DFT results

r²SCAN gives monoclinic Ti$_{2}$Zr$_{2}$C$_{3}$ [C2/m] a volume of the unit cell of 187.6 Å³ and a number of atoms in the cell of 14.
r²SCAN predicts that tetragonal AlZn$_{4}$Au$_{5}$ [P4/mmm] has a cell volume V of 156.9 Å³ and a number of formula units Z of 1.
r²SCAN gives Ruddlesden–Popper Ru$_{2}$Sr$_{3}$O$_{7}$ [I4/mmm] a cell volume of 315.1 Å³ and a number of formula units Z of 2.
optB88-vdW predicts that orthorhombic Fe$_{2}$CuS$_{3}$ has a volume of the unit cell (24 atoms) of 432.0 Å³.